FeRuPt<sub>14</sub> (Amm2, #38) by r²SCAN => d<sub>NN</sub>(Fe–Pt) 2.71 angstrom, d<sub>NN</sub>(Ru–Pt) 2.72 angstrom, smallest platinum–platinum separation d<sub>min</sub> 2.73 angstrom
C<sub>2</sub>H<sub>7</sub>N<sub>3</sub>S (P2<sub>1</sub>/c, #14) by r²SCAN+rVV10 => d<sub>NN</sub>(H–N) 1.01 angstrom, d<sub>NN</sub>(C–H) 1.09 angstrom, d<sub>NN</sub>(C–N) 1.33 angstrom, d<sub>NN</sub>(C–S) 1.71 angstrom
K<sub>2</sub>Na<sub>2</sub>Eu<sub>4</sub>Ta<sub>2</sub>O<sub>13</sub> (C2/c, #15) by r²SCAN => d<sub>NN</sub>(Ta–O) 1.84 angstrom, d<sub>NN</sub>(Na–O) 2.26 angstrom, d<sub>NN</sub>(Eu–O) 2.35 angstrom, d<sub>NN</sub>(K–O) 2.80 angstrom
TaRuB (Pmma, #51) by r²SCAN => smallest boron–boron separation d<sub>min</sub> 1.93 angstrom, d<sub>NN</sub>(Ru–B) 2.23 angstrom, d<sub>NN</sub>(Ta–B) 2.37 angstrom
ZrTa<sub>3</sub>Ru<sub>4</sub> (Pmmm, #47) by r²SCAN => d<sub>NN</sub>(Ta–Ru) 2.65 angstrom, d<sub>NN</sub>(Zr–Ru) 2.75 angstrom
La3Pd12Sn (P4/mmm) by r²SCAN => smallest palladium–palladium separation d<sub>min</sub> 2.79 angstrom, d<sub>NN</sub>(Pd–Sn) 2.79 angstrom, d<sub>NN</sub>(La–Pd) 2.95 angstrom
Ba<sub>3</sub>Sr<sub>6</sub>In (P2<sub>1</sub>/m, #11) by r²SCAN => d<sub>NN</sub>(Sr–In) 3.45 angstrom, d<sub>NN</sub>(Ba–Sr) 3.96 angstrom, smallest barium–barium separation d<sub>min</sub> 4.05 angstrom
NdMnAsO (P4/nmm, #129) by r²SCAN => d<sub>NN</sub>(Nd–O) 2.34 angstrom, d<sub>NN</sub>(Mn–As) 2.54 angstrom
NiCoAs<sub>2</sub>S<sub>2</sub> (P2<sub>1</sub>, #4) by r²SCAN => d<sub>NN</sub>(As–S) 2.28 angstrom, d<sub>NN</sub>(Co–S) 2.29 angstrom, d<sub>NN</sub>(Ni–S) 2.34 angstrom
Y<sub>3</sub>Pd<sub>2</sub>Ga<sub>9</sub> (Immm, #71) by r²SCAN => smallest gallium–gallium separation d<sub>min</sub> 2.51 angstrom, d<sub>NN</sub>(Pd–Ga) 2.58 angstrom, d<sub>NN</sub>(Y–Ga) 3.06 angstrom, d<sub>NN</sub>(Y–Pd) 3.06 angstrom
AgCo<sub>2</sub>F<sub>12</sub> (P-1, #2) by r²SCAN+U+rVV10 => d<sub>NN</sub>(Co–F) 1.73 angstrom, d<sub>NN</sub>(Ag–F) 1.93 angstrom
Pd<sub>2</sub>Te (I4/mmm, #139) by r²SCAN => d<sub>NN</sub>(Pd–Te) 2.70 angstrom
LiCuAu2 (P4/mmm) by r²SCAN => d<sub>NN</sub>(Cu–Au) 2.68 angstrom, d<sub>NN</sub>(Li–Au) 2.68 angstrom
Cu<sub>2</sub>MnAlTe<sub>4</sub> (I-42m, #121) by r²SCAN+rVV10 => d<sub>NN</sub>(Cu–Te) 2.56 angstrom, d<sub>NN</sub>(Al–Te) 2.63 angstrom, d<sub>NN</sub>(Mn–Te) 2.68 angstrom
Ca2LaGeN (P4/mmm) by r²SCAN => d<sub>NN</sub>(Ca–N) 2.40 angstrom, d<sub>NN</sub>(La–N) 2.51 angstrom, d<sub>NN</sub>(La–Ge) 3.40 angstrom
La<sub>3</sub>HfAs<sub>4</sub> (Cmmm, #65) by r²SCAN+rVV10 => d<sub>NN</sub>(Hf–As) 2.80 angstrom, d<sub>NN</sub>(La–As) 2.98 angstrom
BaIr<sub>2</sub>As<sub>2</sub> (I4/mmm, #139) by r²SCAN => d<sub>NN</sub>(Ir–As) 2.46 angstrom, d<sub>NN</sub>(Ba–As) 3.43 angstrom
Ca<sub>2</sub>Pd<sub>6</sub>SiP (Pmmn, #59) by r²SCAN => d<sub>NN</sub>(Pd–P) 2.31 angstrom, d<sub>NN</sub>(Pd–Si) 2.38 angstrom, d<sub>NN</sub>(Ca–Pd) 3.01 angstrom
RhPt5 (Cmmm) by r²SCAN => smallest platinum–platinum separation d<sub>min</sub> 2.75 angstrom, d<sub>NN</sub>(Rh–Pt) 2.76 angstrom
In4S3 (Pnnm) by r²SCAN+rVV10 => d<sub>NN</sub>(In–S) 2.52 angstrom
Pd<sub>8</sub>Cu<sub>2</sub>Sn (C2/m, #12) by r²SCAN => d<sub>NN</sub>(Pd–Cu) 2.62 angstrom, d<sub>NN</sub>(Pd–Sn) 2.72 angstrom
Ba<sub>4</sub>MnPa<sub>3</sub>O<sub>12</sub> (Im-3m, #229) by r²SCAN => d<sub>NN</sub>(Pa–O) 2.14 angstrom, d<sub>NN</sub>(Mn–O) 2.25 angstrom, d<sub>NN</sub>(Ba–O) 3.11 angstrom
Li<sub>2</sub>GdYF<sub>8</sub> (I-4, #82) by r²SCAN => d<sub>NN</sub>(Li–F) 1.89 angstrom, d<sub>NN</sub>(Y–F) 2.25 angstrom, d<sub>NN</sub>(Gd–F) 2.29 angstrom
Na<sub>5</sub>MoO<sub>4</sub>N (Cmcm, #63) by r²SCAN => d<sub>NN</sub>(Mo–N) 1.74 angstrom, d<sub>NN</sub>(Mo–O) 1.95 angstrom, d<sub>NN</sub>(Na–O) 2.22 angstrom